Simulation summary

Formula  Space group  Theory  Remark  Magnetic moment [μB/formula unit]
AcFeO6Br  #149  rSCAN  another spin order may be lower  2.00
TlPbCo2Cl8  #148  r2SCAN+U+rVV10  -  6.73
Li11Ni2N5  #8  r²SCAN  -  0.00
CsTlVS3  P-1  r2SCAN+rVV10  -  0.00
Bi2InO6  #150  r²SCAN  -  0.00
K2CuC2O6  #43  HSE  -  1.00
LuScTi4Co6  #139  DFT-LDA  -  0.00
BaCuMnSe3  Cmcm  optB88-vdW  -  4.06
Li3Mn5Ag4O12  #12  PBE+U  another spin order may be lower  4.01
Ti2VB8  #12  r²SCAN  -  0.00
Cu2TiGa  #225  r2SCANh  -  0.00
YReOs2B2  #65  BEEF-vdW  -  0.00